## amorphous nickel-zirconium-silicon (62 at.% Ni, 25 at.% Zr and 13 at.% Si)
r2SCAN results
remark: a learned potential made the glass
density d: 7.71 g/cc

## monoclinic La2Mg2Ru (#15)
r2SCAN results
ρ_calc: 5.34 g/cc

## CuPt-ordered GaAs0.5P0.5
r2SCAN+rVV10 results
ρ_calc: 4.79 g/cc
E_hull (compound itself excluded from the hull): 10 meV/atom
cohesive energy of the solid: 3.64 eV per atom

## monoclinic VPt (#11)
r2SCAN results
ρ_calc: 14.57 g/cc
mean nearest-neighbor separation: 2.664 Å
a-axis lattice constant: 2.681 Å
length of lattice vector b: 4.377 Å
length of lattice vector c: 4.778 Å
angle between the a and c axes of the conventional cell: 90.00 °

## monoclinic CoRhGe2 (#12)
r2SCAN results
ρ_calc: 8.92 g/cc
E_hull (compound itself excluded from the hull): 44 meV/atom
cohesive energy of the solid: 4.77 eV per atom
N(EF): 0.36 per eV per atom

## ilmenite-type ZnMnO3
r2SCAN+U results
ρ_calc: 5.72 g/cc
E_hull (compound itself excluded from the hull): 8 meV/atom

## rhombohedral Ho3FeO6 (#148)
r2SCAN results
ρ_calc: 8.03 g/cc
E_hull (compound itself excluded from the hull): 36 meV/atom

## PmCu3 (P63/mmc)
r2SCAN results
ρ_calc: 7.96 g/cc
E_hull (compound itself excluded from the hull): 79 meV/atom
N(EF): 0.58 per eV per atom

## amorphous Sb15Te65S20
r2SCAN+rVV10 results
remark: a learned potential made the glass
density d: 5.33 g/cc

## orthorhombic MgMoO3 (#62)
r2SCAN+U results
ρ_calc: 5.22 g/cc
E_hull (compound itself excluded from the hull): 84 meV/atom

## amorphous tungsten-silicon (65 at.% W and 35 at.% Si)
r2SCAN results
remark: a learned potential made the glass
density d: 14.3 g/cc

## tetragonal Zr2SiAsPo2 (#115)
r2SCAN results
ρ_calc: 7.63 g/cc
E_hull (compound itself excluded from the hull): 49 meV/atom
cohesive energy of the solid: 4.68 eV per atom
N(EF): 0.23 per eV per atom

## full-Heusler MnFe2Si, -2% biaxial strain in the (001) plane
PBEsol results
ρ_calc: 7.739 g/cc
mean nearest-neighbor separation: 2.387 Å
shortest Mn–neighbor distance in the first coordination shell: 2.387 Å
longest Mn–X distance (X = first-shell neighbor): 2.387 Å
lattice strain Δd/d0 of the (001) planes: 3.376 %

## ScNbOSe3 (C2/m)
r2SCAN+rVV10 results
ρ_calc: 5.97 g/cc
E_hull (compound itself excluded from the hull): 76 meV/atom
cohesive energy of the solid: 5.47 eV per atom
N(EF): 0.04 per eV per atom

## hexagonal Sc3Hf3FeAs2 (#189)
r2SCAN results
ρ_calc: 8.21 g/cc

## melt-quenched amorphous Si30.1Al8O41.5N20.4
a learned potential results
volumetric mass density: 2.643 g/cc
number density n: 79.176 atoms/nm³
mean cationic coordination number: 4.029

## cubic Zr6Ir7Ga16 (#225)
r2SCAN results
ρ_calc: 10.64 g/cc
E_hull (compound itself excluded from the hull): 54 meV/atom
cohesive energy of the solid: 5.14 eV per atom
N(EF): 0.49 per eV per atom

## orthorhombic magnesium orthogermanate (#62)
r2SCAN results
ρ_calc: 4.04 g/cc
E_hull (compound itself excluded from the hull): 18 meV/atom
cohesive energy of the solid: 5.22 eV per atom
measured: density 4.029 g/cm³ (olivine, single crystal, 298 K)

## CaS (R3m)
r2SCAN results
ρ_calc: 2.552 g/cc
mean nearest-neighbor separation: 2.848 Å
a-axis lattice constant: 3.959 Å
length of lattice vector c: 20.75 Å
⟨d⟩ from the Ca site to its 6 NNs: 2.866 Å
measured: CaS (oldhamite, Fm-3m): density 2.58 g/cm³ (298 K)

## melt-quenched amorphous germanium-arsenic-tellurium (13 at.% Ge, 38 at.% As and 49 at.% Te)
a learned potential results
volumetric mass density: 5.172 g/cc
number density n: 31.012 atoms/nm³
MCN: 2.712

## tetragonal CuCoMnO4 (#91)
r2SCAN+U results
ρ_calc: 5.88 g/cc

## melt-quenched amorphous Al21.6Y21.6O40.3N16.4
r2SCAN+rVV10 results
remark: a learned potential made the glass
volumetric mass density: 4.192 g/cc
Young's modulus of elasticity: 117 GPa
mean cationic coordination number ⟨CN⟩: 4.98
mean bond length: 2.120 Å
formation energy relative to the pure elements: -2.90 eV per atom

## monoclinic Ti2W3N5 (#12)
r2SCAN results
ρ_calc: 11.02 g/cc
cohesive energy of the solid: 6.67 eV per atom
N(EF): 0.29 per eV per atom

## melt-quenched amorphous Hf30.4Mg7.8Al2.9O30.6N28.3
r2SCAN+rVV10 results
remark: a learned potential made the glass
density d: 8.62 g/cc